Calculated properties

Q: What does r2SCAN+U give for orthorhombic Ag₂MgFeF₇ (silver magnesium iron fluoride) (Imma, No. 74)?
A: The convex hull distance ΔE_hull is 2 meV per atom and the density ρ is 4.92 g cm⁻³.

Task: estimate the r2SCAN result for monoclinic intermetallic Ba₂Ag₅Ga₄ (C2/m, No. 12).
Answer: ΔH_f -0.2 eV/atom

Task: estimate the r2SCAN result for orthorhombic Pd₈PtSb₂ (palladium platinum antimonide) (Immm, No. 71).
Answer: Re(ε) at 633 nm -7.3 and imaginary part of the dielectric function at 633 nm 20

Task: estimate the r2SCAN result for La2PtCu3 (Fmmm).
Answer: shear elastic modulus 14.0 GPa, elastic modulus 39.7 GPa, Poisson's ratio 0.42, density ρ 8.71 g cm⁻³, modulus of hydrostatic compression 80.8 GPa and elastic anisotropy index Aᵁ 1.6

Q: What does r2SCAN give for hexagonal Sc₄AlC₂S (P-6m2, No. 187)?
A: The n(S 3p) per atom summed over filled states is 4.8 and the E_F-referenced center of mass of the occupied S 3p partial DOS is -3.82 eV.

Task: estimate the HSE06 result for the (511) surface plane of orthorhombic Ca₃Zr₂O₇ (calcium zirconium oxide) (Cmcm, No. 63) (outermost layer 5 O, subsurface 2 O, from the bulk band edges).
Answer: surface electron affinity 1.7 eV

Task: estimate the r2SCAN+U result for orthorhombic Ni₂PtUO₈ (nickel platinum uranium oxide) (Cmmm, No. 65).
Answer: computed fundamental gap including spin–orbit effects 0.00 eV

Task: estimate the r2SCAN result for La8As4PS3 (R-3m).
Answer: Drude plasma energy 3.8 eV, rms Fermi velocity 0.69 ×10⁶ m/s, DOS at E_F summed over both spin channels 0.33 per eV per atom, electron-phonon interaction constant λ_el-ph 0.23, transport e-ph coupling strength (λ_tr) 0.27 and λ_tr-weighted median phonon energy 16 meV

Q: What does r2SCAN give for monoclinic intermetallic Ca₂Ir (C2/m, No. 12)?
A: The imaginary dielectric function ε_2 (interband only) at 3 eV is 10 and the imaginary dielectric function ε_2 (interband only) at 5 eV is 5.5.

Q: What does r2SCAN give for rhombohedral ScZr₄Se₈ (scandium zirconium selenide) (R-3m, No. 166)?
A: The shear elastic modulus is 38.2 GPa, the elastic modulus is 93.7 GPa, the Poisson's ratio is 0.23, the density ρ is 5.51 g cm⁻³, the modulus of hydrostatic compression is 55.8 GPa and the elastic anisotropy index Aᵁ is 0.49.

Task: estimate the HSE06 result for tetragonal ZnPt(CN)₄ (P4₂/mcm, No. 132).
Answer: computed minimum direct band gap 5.58 eV, computed fundamental gap including spin–orbit effects 5.18 eV and computed direct band gap with SOC 5.23 eV

Q: What does r2SCAN+U give for rhombohedral ZnCr₂TiO₆ (zinc chromium titanium oxide) (R3, No. 146)?
A: The convex hull distance ΔE_hull is 70 meV per atom and the density ρ is 5.19 g cm⁻³.